Calculated properties

formula & space group & case & theory & intragranular κ$_{lat}$ along the a axis (grain size 100 nm) [W/mK] & κ$_{L}$ along b in a single 100 nm grain [W/mK] & lattice thermal conductivity κ$_{L}$ of an individual 100 nm crystallite along the c axis [W/mK] \\
\hline
PdAlCrO6 & P42nm & at 300 K & r²SCAN & 13 & 13 & 15 \\
ordered GeTe$_{0.5}$Se$_{0.5}$ & R3m, No. 160 & 600 K & r²SCAN+rVV10 & 1.6 & 1.6 & 0.30 \\
Ba2AuScO4 & P4/mmm & at 300 K & r²SCAN & 2.8 & 2.8 & 2.9 \\
Au$_{2}$STe & Cm, monoclinic & for T = 600 K & r²SCAN+rVV10 & 0.69 & 3.2 & 1.8 \\
HfTiO4 & P1 & at 600 K & r²SCAN & 2.2 & 1.6 & 2.2 \\
CaP$_{2}$Zn$_{2}$ & P-3m1, No. 164 & 600 K & r²SCAN & 2.6 & 2.6 & 1.6 \\
Li$_{4}$N$_{2}$Sr & I4$_{1}$/amd, No. 141 & 600 K & r²SCAN & 4.8 & 4.8 & 1.4 \\
Cu$_{2}$EuF$_{8}$Na & I422, No. 97 & 300 K & r²SCAN & 1.7 & 1.7 & 1.9 \\
Ba$_{3}$O$_{9}$PtRuY & C2/m, No. 12 & 600 K & r²SCAN & 1.1 & 1.1 & 1.1 \\
Li$_{5}$O$_{6}$Re & C2/m, No. 12 & 300 K & r²SCAN & 3.1 & 2.9 & 2.6 \\
Ba3CoRu2O9 & P-3m1 & at 600 K & r²SCAN+U & 2.7 & 2.7 & 2.5 \\
GaS$_{3}$Sr & P-1, No. 2 & 600 K & r²SCAN & 0.70 & 0.98 & 0.98 \\
Cu$_{2}$NiO$_{2}$ & C2/c, No. 15 & 300 K & r²SCAN+U & 3.4 & 2.4 & 5.2 \\
Ba2Sc2O5 & Pbam & at 300 K & r²SCAN & 3.4 & 2.7 & 2.9 \\
AgCd$_{2}$GaTe$_{4}$ & I-42m, No. 121 & 300 K & r²SCAN+rVV10 & 1.2 & 1.2 & 1.1 \\
Se$_{2}$Th & Pnma, No. 62 & 300 K & r²SCAN+rVV10 & 1.4 & 1.3 & 1.2 \\
Zn2Al3CrO8 & R-3m & at 300 K & r²SCAN+U & 14 & 14 & 15 \\
CuO$_{4}$W & P-1, No. 2 & 600 K & r²SCAN & 2.0 & 1.8 & 2.2 \\
CrF$_{6}$Mo & R-3, No. 148 & 300 K & r²SCAN+U & 6.8 & 6.8 & 9.7 \\
CaO$_{3}$Ti & P2$_{1}$/c, No. 14 & 300 K & r²SCAN & 3.5 & 3.6 & 3.2 \\
ε-S$_{3}$Tm$_{2}$ & - & 300 K & r²SCAN & 2.9 & 2.9 & 3.5 \\
Fe$_{4}$NiO$_{8}$Zn & R3m, No. 160 & 300 K & r²SCAN+U & 4.3 & 4.3 & 3.3 \\
Mg$_{2}$N$_{2}$Zn & I4/mmm, No. 139 & 600 K & r²SCAN & 5.8 & 5.8 & 6.8 \\
DyO$_{8}$RbS$_{2}$ & Pnna, No. 52 & 600 K & r²SCAN & 1.1 & 0.46 & 1.4 \\
K$_{3}$S$_{3}$SbSe & R3c, No. 161 & 300 K & r²SCAN+rVV10 & 0.38 & 0.38 & 0.43 \\
BiZnInS4 & Imma & at 300 K & r²SCAN & 1.7 & 1.5 & 1.4 \\
Cr$_{5}$RbSe$_{8}$ & C2/m, No. 12 & 300 K & r²SCAN & 1.3 & 3.4 & 0.98 \\
Ni$_{2}$O$_{4}$Pd & Cmmm, No. 65 & 300 K & r²SCAN+U & 5.9 & 6.1 & 18 \\
Mg3Ta6O11 & P-3m1 & at 600 K & r²SCAN & 5.0 & 5.0 & 2.9 \\
AlGeO$_{3}$ & P-31m, No. 162 & 300 K & r²SCAN & 21 & 21 & 8.0 \\
MgCuO₂ & I4₁/amd & at 300 kelvin & r²SCAN & 13 & 13 & 4.7 \\
IrO$_{6}$Sc$_{2}$ & P4$_{2}$/mnm, No. 136 & 600 K & r²SCAN & 4.6 & 4.6 & 4.3 \\